First-principles data

Formula & Symmetry & Functional & Absorption cross section per unit volume of a small sphere in water from 400 to 700 nm [μm²/μm³] & Absorption cross section per unit volume of a small sphere in water from 700 to 1350 nm [μm²/μm³] \\
\hline
tetragonal YPt$_7$Bi$_2$P$_2$ & I4/mmm, No. 139 & r2SCAN & 12 & 4.2 \\
Tb4IrIn & F-43m & r2SCAN & 14 & 5.9 \\
hexagonal Sc$_3$PdGa$_5$ & P$\bar{6}$2m, No. 189 & r2SCAN & 11 & 4.1 \\
orthorhombic La$_3$Mg$_4$Pt$_4$ & Immm, No. 71 & r2SCAN & 21 & 5.2 \\